First-principles data

[r2SCAN meta-GGA] Sc2Ga2Al3 in C2/m (remark: metallic, and in good metals electrons carry most of the heat): bulk over shear modulus = 1.47, longitudinal sound speed = 6.47 km/s, transverse sound speed = 3.86 km/s, mean sound speed = 4.28 km/s, Debye temperature = 488 K, minimum lattice thermal conductivity = 1.2 W/(m K)
[r2SCAN meta-GGA] Mg₃Au₄Zn₂ in C2/m (remark: metallic, and in good metals electrons carry most of the heat): bulk over shear modulus = 3.84, longitudinal sound speed = 3.33 km/s, transverse sound speed = 1.47 km/s, mean sound speed = 1.65 km/s, Debye temperature = 192 K, minimum lattice thermal conductivity = 0.53 W/(m K)
[r2SCAN meta-GGA] V₃Ni₅ in Cmmm (remark: metallic, and in good metals electrons carry most of the heat): bulk over shear modulus = 2.33, longitudinal sound speed = 6.33 km/s, transverse sound speed = 3.31 km/s, mean sound speed = 3.70 km/s, Debye temperature = 491 K, minimum lattice thermal conductivity = 1.4 W/(m K)
[r2SCAN+U] Ba2NiFe10Sn2O22 in P-3m1: bulk over shear modulus = 2.15, longitudinal sound speed = 6.51 km/s, transverse sound speed = 3.49 km/s, mean sound speed = 3.89 km/s, Debye temperature = 509 K, minimum lattice thermal conductivity = 1.4 W/(m K)
[r2SCAN meta-GGA] Ti₄Co₃ in R3̄ (remark: metallic, and in good metals electrons carry most of the heat): bulk over shear modulus = 1.83, longitudinal sound speed = 6.10 km/s, transverse sound speed = 3.43 km/s, mean sound speed = 3.82 km/s, Debye temperature = 473 K, minimum lattice thermal conductivity = 1.2 W/(m K)
[r2SCAN+U] Ca₃BiMn₄O₁₂ in Pm (remark: metallic, and in good metals electrons carry most of the heat): bulk over shear modulus = 2.06, longitudinal sound speed = 7.19 km/s, transverse sound speed = 3.90 km/s, mean sound speed = 4.35 km/s, Debye temperature = 586 K, minimum lattice thermal conductivity = 1.7 W/(m K)
[r2SCAN meta-GGA] MgZrZn₁₁ in C2/m (remark: metallic, and in good metals electrons carry most of the heat): bulk over shear modulus = 1.59, longitudinal sound speed = 4.98 km/s, transverse sound speed = 2.91 km/s, mean sound speed = 3.23 km/s, Debye temperature = 389 K, minimum lattice thermal conductivity = 0.99 W/(m K)
[r2SCAN+U] MgV₂O₂F₆ in P1: bulk over shear modulus = 1.42, longitudinal sound speed = 4.89 km/s, transverse sound speed = 2.95 km/s, mean sound speed = 3.26 km/s, Debye temperature = 406 K, minimum lattice thermal conductivity = 1.1 W/(m K)
[r2SCAN+rVV10] Sc2GeSe4 in Fd-3m: bulk over shear modulus = 6.73, longitudinal sound speed = 3.90 km/s, transverse sound speed = 1.37 km/s, mean sound speed = 1.56 km/s, Debye temperature = 158 K, minimum lattice thermal conductivity = 0.43 W/(m K)
[r2SCAN+U] Ag₂CuFeF₇ in C2/c: bulk over shear modulus = 3.21, longitudinal sound speed = 4.39 km/s, transverse sound speed = 2.06 km/s, mean sound speed = 2.32 km/s, Debye temperature = 291 K, minimum lattice thermal conductivity = 0.84 W/(m K)
[r2SCAN meta-GGA] Zn₃V₂TeO₁₀ in P2₁/c: bulk over shear modulus = 2.76, longitudinal sound speed = 4.81 km/s, transverse sound speed = 2.38 km/s, mean sound speed = 2.67 km/s, Debye temperature = 333 K, minimum lattice thermal conductivity = 0.94 W/(m K)
[r2SCAN meta-GGA] La₂Ni₃RhGa₄ in P4̄m2 (remark: metallic, and in good metals electrons carry most of the heat): bulk over shear modulus = 3.24, longitudinal sound speed = 4.48 km/s, transverse sound speed = 2.09 km/s, mean sound speed = 2.36 km/s, Debye temperature = 270 K, minimum lattice thermal conductivity = 0.71 W/(m K)